{"formula": "La-Ni-Pd compound La4NiPd3", "sg": "No. 25", "xc": "r2SCAN meta-GGA", "plasma frequency [eV]": 4.41, "rms Fermi velocity [×10⁵ m/s]": 5.08, "resistivity times mean free path [×10⁻¹⁶ Ω m²]": 13.4, "lowest plasma frequency [eV]": 3.61, "highest plasma frequency [eV]": 5.09, "resistivity times mean free path along best axis [×10⁻¹⁶ Ω m²]": 9.89}
{"formula": "lithium yttrium sulfide (LiYS2)", "sg": "No. 166", "xc": "r2SCAN+rVV10", "bulk modulus [GPa]": 54}
{"formula": "rubidium thorium neptunium nitride (Rb3Th2NpN6)", "sg": "No. 12", "xc": "r2SCAN meta-GGA", "nearest neighbours (Np–N) [Å]": 2.15, "nearest neighbours (Th–N) [Å]": 2.45, "nearest neighbours (Rb–N) [Å]": 3.04}
{"formula": "mercury cadmium chloride (HgCd3Cl8)", "sg": "No. 166", "xc": "r2SCAN+rVV10", "electron mass (in the ab plane) [m_e]": 0.48, "electron mass (along c) [m_e]": 0.55}
{"formula": "4H-silicon carbide", "xc": "r2SCAN meta-GGA", "mean linear thermal expansion (1000 K) [ppm/K]": 5.1, "mean linear thermal expansion (1300 K) [ppm/K]": 5.2}
{"formula": "V-Mn-Fe compound VMn2Fe5", "sg": "No. 139", "xc": "r2SCAN meta-GGA", "nearest neighbours (Fe–Fe) [Å]": 2.48, "nearest neighbours (V–Fe) [Å]": 2.48, "nearest neighbours (Mn–Fe) [Å]": 2.56}
{"formula": "ScBr3 (scandium bromide)", "sg": "No. 148", "observed": "optical gap 3.5 eV (p to d band edge, approximate, optical absorption)", "xc": "r2SCAN meta-GGA", "r2SCAN gap without the coupling [eV]": 3.28}
{"formula": "Zr2Ni2AlSb", "sg": "I-42d", "case": "holes", "xc": "HSE06 + spin-orbit coupling", "highest power factor over relaxation time (300 K) [×10¹⁰ W/(m K² s)]": 29, "highest power factor over relaxation time (600 K) [×10¹⁰ W/(m K² s)]": 48, "highest power factor over relaxation time (900 K) [×10¹⁰ W/(m K² s)]": 54}